DFT results

AgRh2CoAl4 (space group R-3m) by r²SCAN -> cell volume V (hexagonal axes, Z = 3) 323.1 Å³
Mg4LiSb3 (space group #166) by r2SCAN+rVV10 -> volume of the unit cell (hexagonal axes) 1212 Å³, number of atoms in the cell 48, volume per atom 25.25 Å³
MnLiSe2 (space group #187) by PBE -> unit cell volume (4 atoms) 86.68 Å³
BiRb2OF5 (space group #107) by PBE0 -> volume of the unit cell (Z = 2) 384.1 Å³, volume per atom 21.34 Å³
ThGeTe (space group Imm2) by r²SCAN -> unit cell volume 329.9 Å³, number of atoms in the cell 12
Te (space group P41) by PET-MAD-S 1.6+D3(BJ) (machine-learned potential) -> volume of the unit cell (4 atoms) 140.1 Å³, volume per atom 35.02 Å³
ZnMg7Se8 (space group #65) by PBEsol -> cell volume (32 atoms) 640.1 Å³, volume per atom 20.00 Å³
InAu4Rb3 (space group #160) by r²SCAN -> unit cell volume (hexagonal axes, Z = 3) 800.9 Å³
PtHf2Se4TeS (space group #8) by rev-vdW-DF2 -> cell volume 429.4 Å³, number of formula units Z 2
alpha-Bi2O5Se by revPBE+D3 -> unit cell volume (Z = 8) 1029 Å³
Hg3Mg2Te4Se (space group #119) by r²SCAN -> cell volume 662.4 Å³, number of atoms in the cell 20
ScLaP2 (space group #166) by PET-OMat-S (machine-learned potential) -> unit cell volume (hexagonal axes) 276.3 Å³, number of formula units Z 3
In2MgCa (space group #123) by r²SCAN -> volume of the conventional unit cell 100.7 Å³, number of atoms in the cell 4, volume per atom 25.17 Å³
K3HCl2 (space group #164) by r²SCAN -> unit cell volume 171.7 Å³, number of atoms in the cell 6, volume per atom 28.61 Å³
Cr5VSi2 (space group #115) by r²SCAN -> unit cell volume 91.36 Å³, number of formula units Z 1
Ca3WO6 (space group C2/m) by r²SCAN -> cell volume V 261.6 Å³, number of atoms in the cell 20, volume per atom 13.08 Å³
U2PaS6 (space group #71) by r²SCAN -> cell volume 418.0 Å³, number of atoms in the cell 18
AlSc3Cu2O8 (space group #166) by SevenNet-l3i5 (machine-learned potential) -> conventional cell volume (hexagonal axes) 484.5 Å³, number of formula units Z 3
Ni2KS3 (space group #166) by r²SCAN -> cell volume V (hexagonal axes) 728.6 Å³, number of atoms in the cell 36
SiO2 (space group #141) by PET-OMat-S (machine-learned potential) -> unit-cell volume 105.8 Å³, number of atoms in the cell 12, volume per atom 8.818 Å³
ReMo2NbS8 (space group #187) by PBE+D3(BJ) -> conventional cell volume (12 atoms) 210.9 Å³, volume per atom 17.58 Å³
BeSe (space group Fm-3m) by PBEsol+D3 -> cell volume V (8 atoms) 113.7 Å³
scheelite NbLaO4 by PBEsol -> unit cell volume 331.0 Å³, number of atoms in the cell 24
YAu3 (space group Pmmn) by HSE06 -> unit cell volume (Z = 2) 158.6 Å³, volume per atom 19.82 Å³